Calculated properties

r2SCAN+U+rVV10 run on Cl3CsNi (P63/mmc) finished: heat capacity Cv at 50 K = 45.0 J/(mol K), heat capacity Cv at 100 K = 85.0 J/(mol K), heat capacity Cv at 200 K = 111.5 J/(mol K), heat capacity Cv at 298 K = 118.5 J/(mol K), heat capacity Cv at 600 K = 123.0 J/(mol K), heat capacity Cv at 1000 K = 124.0 J/(mol K)
r2SCAN+rVV10 run on SbSr (P-62m) finished: heat capacity Cv at 50 K = 26.4 J/(mol K), heat capacity Cv at 100 K = 41.4 J/(mol K), heat capacity Cv at 200 K = 47.6 J/(mol K), heat capacity Cv at 298 K = 48.8 J/(mol K), heat capacity Cv at 600 K = 49.6 J/(mol K), heat capacity Cv at 1000 K = 49.8 J/(mol K)
r2SCAN+U run on FeO6ScSr3 (R-3c) finished: heat capacity Cv at 50 K = 35 J/(mol K), heat capacity Cv at 100 K = 104 J/(mol K), heat capacity Cv at 200 K = 190 J/(mol K), heat capacity Cv at 298 K = 228 J/(mol K), heat capacity Cv at 600 K = 261 J/(mol K), heat capacity Cv at 1000 K = 270 J/(mol K)
r2SCAN run on Ga2O6Ti7 (C2/m) finished: heat capacity Cv at 50 K = 28 J/(mol K), heat capacity Cv at 100 K = 116 J/(mol K), heat capacity Cv at 200 K = 243 J/(mol K), heat capacity Cv at 298 K = 300 J/(mol K), heat capacity Cv at 600 K = 352 J/(mol K), heat capacity Cv at 1000 K = 366 J/(mol K)
r2SCAN run on BiCsMo2O8 (P-3) finished: heat capacity Cv at 50 K = 95 J/(mol K), heat capacity Cv at 100 K = 149 J/(mol K), heat capacity Cv at 200 K = 205 J/(mol K), heat capacity Cv at 298 K = 235 J/(mol K), heat capacity Cv at 600 K = 276 J/(mol K), heat capacity Cv at 1000 K = 290 J/(mol K)
r2SCAN run on AgAlMg2S4 (I-42m) finished: heat capacity Cv at 50 K = 44.8 J/(mol K), heat capacity Cv at 100 K = 92.8 J/(mol K), heat capacity Cv at 200 K = 152.0 J/(mol K), heat capacity Cv at 298 K = 174.4 J/(mol K), heat capacity Cv at 600 K = 192.8 J/(mol K), heat capacity Cv at 1000 K = 196.8 J/(mol K)
r2SCAN run on O4TmV (I41/amd) finished: heat capacity Cv at 50 K = 18.0 J/(mol K), heat capacity Cv at 100 K = 51.0 J/(mol K), heat capacity Cv at 200 K = 90.6 J/(mol K), heat capacity Cv at 298 K = 110.4 J/(mol K), heat capacity Cv at 600 K = 135.6 J/(mol K), heat capacity Cv at 1000 K = 144.0 J/(mol K)
r2SCAN+U run on double perovskite Ba2NiO6W finished: heat capacity Cv at 50 K = 39 J/(mol K), heat capacity Cv at 100 K = 97 J/(mol K), heat capacity Cv at 200 K = 167 J/(mol K), heat capacity Cv at 298 K = 201 J/(mol K), heat capacity Cv at 600 K = 235 J/(mol K), heat capacity Cv at 1000 K = 244 J/(mol K)
r2SCAN+rVV10 run on Br5PSr4 (C2/m) finished: heat capacity Cv at 50 K = 123 J/(mol K), heat capacity Cv at 100 K = 197 J/(mol K), heat capacity Cv at 200 K = 234 J/(mol K), heat capacity Cv at 298 K = 242 J/(mol K), heat capacity Cv at 600 K = 248 J/(mol K), heat capacity Cv at 1000 K = 249 J/(mol K)
r2SCAN run on InGa7As8 (F-43m) finished: heat capacity Cv at 50 K = 112 J/(mol K), heat capacity Cv at 100 K = 240 J/(mol K), heat capacity Cv at 200 K = 344 J/(mol K), heat capacity Cv at 298 K = 373 J/(mol K), heat capacity Cv at 600 K = 392 J/(mol K), heat capacity Cv at 1000 K = 397 J/(mol K)
r2SCAN+rVV10 run on AgBaSSe2Y (Cmcm) finished: heat capacity Cv at 50 K = 61.2 J/(mol K), heat capacity Cv at 100 K = 109.2 J/(mol K), heat capacity Cv at 200 K = 136.8 J/(mol K), heat capacity Cv at 298 K = 143.4 J/(mol K), heat capacity Cv at 600 K = 148.2 J/(mol K), heat capacity Cv at 1000 K = 148.8 J/(mol K)
r2SCAN run on Li16Ta2ON8 (R-3) finished: heat capacity Cv at 50 K = 30 J/(mol K), heat capacity Cv at 100 K = 127 J/(mol K), heat capacity Cv at 200 K = 343 J/(mol K), heat capacity Cv at 298 K = 475 J/(mol K), heat capacity Cv at 600 K = 613 J/(mol K), heat capacity Cv at 1000 K = 651 J/(mol K)